crystal; space group; functional; result
Ni6N; P-31m; PBEsol; "unit cell volume 69.21 Å³; number of atoms in the cell 7"
Nb3MoN4; Pm-3m; r2SCAN; "unit cell volume 86.41 Å³; number of formula units Z 1"
MnHAsO4; P2_1/m; r²SCAN+U; unit cell volume (14 atoms) 129.2 Å³
Ba3WO6; Fm-3m; r²SCANh; "unit cell volume 689.2 Å³; number of formula units Z 4; volume per atom 17.23 Å³"
AlMoO(PO4)2; P4/ncc; r²SCAN+U; "unit cell volume 677.0 Å³; number of atoms in the cell 52"
InGaSc2O6; Cm; LDA; "unit cell volume 230.1 Å³; number of formula units Z 2"
Hf4Ge4Se3S; I4mm; r2SCAN; "unit cell volume 443.5 Å³; number of formula units Z 2"
Nb2V3Mo2; R-3m; SevenNet-0 (machine-learned potential); "unit cell volume (hexagonal axes, Z = 3) 328.1 Å³; volume per atom 15.62 Å³"